Simulation summary

- MnCrO4 (manganese chromium oxide) (space group C2/m, #12): r2SCAN+U net spin moment 0.00 μ_B/atom [measured: Mn0.5Cr0.5O2 (alloy, orthorhombically distorted rutile, CaCl2 type, Pnnm): saturation moment per atom 0.107 μB]
- Sr3Mn2Cu2As4 (strontium manganese copper arsenide) (space group P-3m1, #164): r2SCAN EFG Vzz (Mn) -1.05 ×10²¹ V/m², EFG asymmetry parameter η at the Mn site 0.00, magnitude of the Mn quadrupole coupling constant 8.35 MHz, highest NQR transition frequency for Mn 2.51 MHz, EFG Vzz (Cu) 10.4 ×10²¹ V/m², EFG asymmetry parameter η at the Cu site 0.00
- C4H4Br2CuN8O6 (space group P21/c, #14): r2SCAN+rVV10 net spin moment 0.04 μ_B/atom
- Pd7GaTe2 (palladium gallium telluride) (space group I4/mmm, #139): r2SCAN interband contribution to ε2 at 3 eV 9.4, interband contribution to ε2 at 5 eV 6.2
- C8H8INO (space group P21/c, #14): r2SCAN+rVV10 volume per atom 11.1 A^3/atom
- Sc6Ge2PS3 (space group C2/m, #12): r2SCAN L* value 70, CIE a* 0.00, CIELAB yellow-blue coordinate b* 5, C* value in CIELAB color space 5
- C8H16N2O8S2 (space group P-1), at 4.5 GPa: r2SCAN+D3(BJ) electron band mass 3.75 m₀
- Na(100) [Im-3m] on a Zr9S2(001) [I41/amd] substrate: r2SCAN+rVV10 interface separation energy 1.28 J/m^2, minimum distance across the interface d_min 3.31 Å, contact potential Vc -0.94 eV
- KAmO3 (potassium americium oxide) (space group Pm-3m, #221): r2SCAN formation energy relative to the convex hull 3 meV atom⁻¹, crystal binding energy relative to isolated atoms 4.76 eV/atom, calculated density 7.22 g/cm³, DFT+SOC formation energy -2.549 eV/atom
- BaPdAgIn intermetallic (space group R3m, #160): r2SCAN avg. Bader vol. (Ba) 30.2 Å^3, avg. Bader vol. (Pd) 26.6 Å^3, avg. Bader vol. (Ag) 26.3 Å^3, avg. Bader vol. (In) 26.4 Å^3
- MgNi2RhC (magnesium nickel rhodium carbide) (space group P4/mmm, #123): r2SCAN bare conduction-electron plasma energy Ep 3.57 eV, smallest principal value of unscreened ħω_p 3.43 eV, lowest-energy plasmon 7.86 eV, localized surface plasmon resonance quality factor −ε1/ε2 at 633 nm 0.07, αs (opaque sample) 45 %, daylight transmission at 10 nm thickness 29 %
- Zr5C4O (space group Immm, #71): r2SCAN interband contribution to ε2 at 0.5 eV 34, interband contribution to ε2 at 0.75 eV 22, interband contribution to ε2 at 1 eV 17, interband contribution to ε2 at 1.25 eV 12, interband contribution to ε2 at 1.5 eV 8.4, interband contribution to ε2 at 2 eV 5.3
- ScRhPtAu intermetallic (space group Pmmm, #47): r2SCAN volume per atom 16.0 A^3/atom
- amorphous Nb2O5, interstitial Cu: HSE06 (remark: this method failed its lab check; a learned potential made the glass) standard deviation of the (+3/+2) trap level above EV among sites 0.20 eV, standard deviation of the (+2/+1) trap level above EV among sites 0.33 eV
- cubic Y2O3 (space group Ia-3), N on O's site next to a vacancy of Y: PBE0 trap level Et − Ev (+4/+2) 1.24 eV, trap level Et − Ev (+2/+1) 2.59 eV, trap level Et − Ev (+1/0) 2.82 eV, trap level Et − Ev (0/−3) 3.64 eV
- Pt2Ag (space group I4/mmm): EAM (force field) volume per atom 15.4 A^3/atom
- Al6AsPS4 (space group C2/m), on the lattice of Sc6AsPS4: PET-MAD-S 1.6 (machine-learned potential) lowest Γ-point phonon frequency excluding acoustic modes (imaginary reported as negative) -28.17 cm⁻¹
- SnNb6Se8 (tin niobium selenide) (space group P-3, #147): r2SCAN volume per atom 20.5 A^3/atom
- GaSiO3 (space group P-31m, #162), +1.5% shear deformation between [0001] and [11-20]: HSE06 calculated minimum vertical band gap 5.439 eV
- LiAgF4 (space group Cmc21): r2SCAN+rVV10 calculated density 4.38 g/cm³, crystal binding energy relative to isolated atoms 3.25 eV/atom
- Sc7Au3N2 (scandium gold nitride) (space group Cmmm, #65): r2SCAN spectral reflectance R(λ) at 450 nm 39 %, spectral reflectance R(λ) at 550 nm 45 %, spectral reflectance R(λ) at 633 nm 41 %, spectral reflectance R(λ) at 650 nm 41 %
- C5H5AgClN3O3 (space group P21212, #18): r2SCAN+rVV10 formation energy relative to the convex hull 459 meV atom⁻¹, crystal binding energy relative to isolated atoms 4.48 eV/atom, calculated density 2.42 g/cm³
- a-Si0.71Y0.2La0.09O1.087N0.512: r2SCAN+rVV10 (remark: a learned potential made the glass) harmonic heat capacity at 100 K 0.201 J g⁻¹ K⁻¹, harmonic heat capacity at 150 K 0.313 J g⁻¹ K⁻¹, harmonic heat capacity at 200 K 0.407 J g⁻¹ K⁻¹, harmonic heat capacity at 250 K 0.485 J g⁻¹ K⁻¹, harmonic heat capacity at 300 K 0.549 J g⁻¹ K⁻¹, harmonic heat capacity at 400 K 0.642 J g⁻¹ K⁻¹
- 1T-HfSe2, under uniaxial strain of -0.8% in the [11-20] direction: r2SCAN+D3(BJ) E_strain 0.652 meV atom⁻¹, σ (uniaxial, tension positive) -0.993 GPa
- Nb2Cr2C3 (space group C2/m): r2SCAN Nb 4d projected DOS at the Fermi level (states/eV per Nb atom) 0.36, Cr 3d projected DOS at the Fermi level (states/eV per Cr atom) 0.59, C 2p projected DOS at the Fermi level (states/eV per C atom) 0.054
- Rb3LiU3S8 (rubidium lithium uranium sulfide) (space group R-3m, #166): r2SCAN+rVV10 shifted to the HSE06 gap calculated absorption onset relative to the band gap 0.03 eV, threshold energy for direct absorption of 10 per micrometer 2.46 eV, direct absorption coefficient at 589 nm 0.00 per μm, η_max of an ideal 0.5 μm thick solar cell (direct transitions only) 14.2 %
- Y3Mg3RhAu2 intermetallic (space group P-62m, #189): r2SCAN L* value 81, CIE a* 0.00, CIELAB yellow-blue coordinate b* 8, C* value in CIELAB color space 8
- MgSe(100) [Fm-3m]/Sc2O3(110) [Ia-3] stack: r2SCAN+rVV10 with HSE06 band edges VBO (film relative to the substrate) 2.38 eV, CBO (film relative to the substrate) -0.76 eV
- CoMn2Fe3(PO4)6 (space group P1, #1): r2SCAN+U shifted to the HSE06 gap refractive index in the long-wavelength limit 1.93, electronic contribution to the dielectric constant 3.74, 589 nm refractive index 2.13, long-wavelength Δn 0.227, optical anisotropy Δn (589 nm) 0.411, threshold energy for direct absorption of 1 per micrometer 2.36 eV
- L21 MnFe2Si: r2SCAN lowest Γ-point phonon frequency excluding acoustic modes (imaginary reported as negative) 259.6 cm⁻¹
- C11H11IN4O (space group P-1, #2): r2SCAN+rVV10 EFG Vzz (O) -14.6 ×10²¹ V/m², EFG asymmetry parameter η at the O site 0.27, magnitude of the O quadrupole coupling constant 9.04 MHz, highest NQR transition frequency for O 2.67 MHz, EFG Vzz (I) -4.12 ×10²¹ V/m², EFG asymmetry parameter η at the I site 0.24
- C12H9Cl2N3O4 (space group P-1, #2): r2SCAN+rVV10 electron band mass 8.10 m₀